PET-OMat, by classical dynamics at 300 K predicts that Co2Rh4Be3Al2 [I4/mmm] (temperature: 1600) has a linear CTE at 300 K (MD, universal potential) of 11.7 ppm/°C.